Q: What does r2SCAN+U give for MnCo3F12 (P-1)?
A: The unit-cell volume is 192.8 Å³ and the number of formula units Z is 1.

Task: estimate the DFT (PBEsol) result for alpha-Hf.
Answer: unit-cell volume 43.06 Å³ and number of atoms in the cell 2

Q: What does DFT (PBEsol) give for HfSi (Cmmm)?
A: The unit-cell volume (Z = 2) is 67.75 Å³.

Q: What does r2SCAN+rVV10 give for YBC (C2/m)?
A: The unit-cell volume is 166.3 Å³ and the number of atoms in the cell is 12.

Task: estimate the TM result for DyNi2Pb (Fm-3m).
Answer: unit-cell volume (16 atoms) 270.5 Å³ and volume per atom 16.91 Å³

Task: estimate the r2SCAN+rVV10 result for Ti2O7S (C2).
Answer: unit-cell volume 217.2 Å³, number of atoms in the cell 20 and volume per atom 10.86 Å³

Q: What does r2SCAN+U give for WRaF6 (C2/m)?
A: The unit-cell volume (Z = 2) is 254.9 Å³.

Q: What does DFT (r2SCAN) give for ScZr2P3 (P-3m1)?
A: The unit-cell volume is 111.4 Å³, the number of formula units Z is 1 and the volume per atom is 18.57 Å³.

Q: What does MACE-MPA-0 (machine-learned potential) give for Ti6C2O (P4_2/mnm)?
A: The unit-cell volume is 229.8 Å³ and the number of formula units Z is 2.

Q: What does DFT (r2SCAN) give for Sn7Ag24Cu (Imm2)?
A: The unit-cell volume (Z = 2) is 1181 Å³.

Task: estimate the r2SCAN+U result for VIn3O7 (Cmcm).
Answer: unit-cell volume (Z = 4) 526.7 Å³ and volume per atom 11.97 Å³

Task: estimate the MACE-MPA-0 (machine-learned potential) result for Cd2CuInSe4 (Cm).
Answer: unit-cell volume 444.0 Å³ and number of formula units Z 2